DFT results

| compound | space group | functional | energy spacing of the two uppermost valence bands [eV] |
|---|---|---|---|
| Ruddlesden–Popper Al₂Nd₂SrO₇ | - | r2SCAN | 0.00 |
| Cs4P2Se6·4H2O | Pnnm | r2SCAN | 0.00 |
| GaMgRbF₆ | No. 74 | r2SCAN | 0.00 |
| C₄H₈K₂N₄NiO₁₀ | No. 14 | r²SCAN+U+rVV10 | 0.00 |
| C2H4Li2N2O6S | P21/c | r²SCAN+rVV10 | 0.00 |
| Na2ZnAsH | P21/m | r2SCAN | 0.25 |
| Li2MoO3(TeO3) | P21/c | r2SCAN | 0.00 |
| C7H3NO4Zn | Pna21 | r²SCAN+rVV10 | 0.00 |
| GeOF₂ | No. 52 | r²SCAN+rVV10 | 0.00 |
| CaLuO₄B | No. 62 | r2SCAN | 0.00 |
| MoSAt | No. 216 | r²SCAN+rVV10 | 0.00 |
| Ag2SO3 | P21/c | r2SCAN | 0.10 |
| TlYIn2O6 | R3 | r2SCAN | 0.00 |
| ordered ZrI₀.₅Br₂.₅ | No. 38 | r²SCAN+rVV10 | 2.87 |
| NbF5 | Pmc21 | r²SCAN+rVV10 | 0.00 |
| K2BC3N3 | Fdd2 | r2SCAN | 0.01 |
| pyrochlore Ca₂Sb₂O₇ | - | r2SCAN | 0.00 |
| InHfNbO6 | P-31c | r2SCAN | 0.00 |
| AgCs₄Br₂Cl | No. 10 | r²SCAN+rVV10 | 2.31 |
| Cs2SeI2Br4 | I4/mmm | r²SCAN+rVV10 | 0.65 |
| CaTlSCl | No. 160 | r²SCAN+rVV10 | 0.47 |
| BaSr2MoN4 | Pmn21 | r2SCAN | 0.01 |
| CdBiS₂Br | No. 12 | r2SCAN | 0.24 |
| C10H7O5W | P-1 | r²SCAN+rVV10 | 0.02 |
| HgTlLiF₄ | No. 11 | r²SCAN+rVV10 | 0.00 |